First-principles data

Within r2SCAN meta-GGA, Sc2Ir3Sn2 in R3m is found to have an elastic constant (C11) of 278 GPa, an elastic constant (C12) of 121 GPa, an elastic constant (C13) of 106 GPa, an elastic constant (C33) of 261 GPa, an elastic constant (C44) of 76.7 GPa and an elastic constant (C14) of -0.2 GPa.

Within r2SCAN + spin-orbit coupling, I4 La1 Sr1 in C2/c, no. 15 (remark: The undoped crystal's own electrons and holes change the coefficient by 10 μV/K or more up to 10²⁰ per cm³ at 300 K, up to 10²⁰ at 600 K and up to 10²⁰ at 900 K, and the second set's often at heavier doping and lower temperature too. Those values hang on the overlap, and on giving electrons and holes the same relaxation time. r2SCAN can close a real gap) is found to have a undoped Seebeck coefficient (third, 300 K) of -13 μV/K, a undoped Seebeck coefficient (third, 600 K) of -25 μV/K and a undoped Seebeck coefficient (third, 900 K) of -76 μV/K.

A (101)-oriented surface of Ag1 In1 Mg2 Se4 in I-42m, no. 121 (terminated by a half layer of Ag over Se) was studied in r2SCAN+rVV10, where its outer atoms move out from slab middle (Ag) equals -1.03 Å.

Vanadium on the Dy site in Cs3 Dy1 S6 Tb2 in C2/m, no. 12 was studied in r2SCAN+rVV10 with HSE06 band edges (remark: 4f levels left out), where its transition level above valence band (+2/+1) equals 0.32 eV, its transition level below conduction band (+2/+1) equals 2.68 eV, its transition level above valence band (+1/0) equals 0.86 eV, its transition level below conduction band (+1/0) equals 2.13 eV, its transition level above valence band (0/-1) equals 1.97 eV and its transition level below conduction band (0/-1) equals 1.02 eV.

ordered Hf0.5Zr0.5IrAs in P-4m2, no. 115 was studied in r2SCAN meta-GGA, where its highest zone-centre vibration of the computed cell equals 247.1 cm⁻¹ and its energy of mixing from ZrIrAs and HfIrAs in the F-43m structure equals -0.412 meV/atom.

Au1 Bi2 Sn1 in P4/nmm, no. 129 was studied in r2SCAN+rVV10, where its nearest neighbours (Au–Sn) equals 2.78 Å, its nearest neighbours (Au–Bi) equals 2.83 Å and its nearest neighbours (Bi–Bi) equals 3.16 Å.

Within r2SCAN meta-GGA, Ba2 O8 Pu3 in C2/m, no. 12 is found to have an electron mass (along b) of 15 m_e and an electron mass (along c) of 16 m_e.

Ca1 O6 Sn1 Te1 in P312, no. 149 was studied in HSE06+BSE, where its binding energy of the lowest direct exciton equals 1.072 eV, its energy of the lowest bright exciton equals 3.782 eV and its refractive index at 589 nm with excitons equals 1.914.

Vanadium on the Cu site in Ag1 Cu1 Ge1 Hg1 S4 in I-4, no. 82 was studied in r2SCAN with HSE06 band edges (remark: further charges may be stable), where its emission width at 300 K (hole capture at charge +1) equals 0.32 eV.

B at a substitutional site complexed with Bi at a substitutional site in diamond cubic Si in Fd-3m, no. 227 was studied in r2SCAN meta-GGA, where its lowest energy found relative to the nearest pair (charge 0, 3.85 Å apart) equals 0.18 eV, its lowest energy found relative to the nearest pair (charge 0, 4.52 Å apart) equals 0.31 eV and its lowest energy found relative to the nearest pair (charge 0, 5.45 Å apart) equals 0.33 eV.

Within r2SCAN+U, Ac3 Ce1 K4 O8 in R-3m, no. 166 is found to have a formation energy of -2.87 eV per atom.

Al3 Rh1 Sn2 Y3 in P-62m, no. 189 was studied in r2SCAN meta-GGA, where its electrons per atom (filled shells, Sn 5s) equals 1.2, its band centre from the Fermi level (filled shells, Sn 5s) equals -8.19 eV, its electrons per atom (filled shells, Sn 5p) equals 3.0 and its band centre from the Fermi level (filled shells, Sn 5p) equals -2.90 eV.